Calculations on Li2AgZrF8 [I-4] with r²SCAN yield an energy distance to the opposite-spin VBM of 0.30 eV.